rhombohedral Ba₇Al₁₀ (space group R3̄m), Zn substitutional on Al (site 2 of 3), 1/20 substitution by r²SCAN → density of electronic states g(E) within roughly 0.4 eV on either side of the Fermi level 0.448 states/eV per atom
tetragonal Mn₂HfS₄ (space group P4₁22) by r2SCAN + spin-orbit coupling → Hf orbital moment for magnetization along the c axis -0.003 μB, local orbital moment on Hf for spin quantisation along the a axis -0.003 μB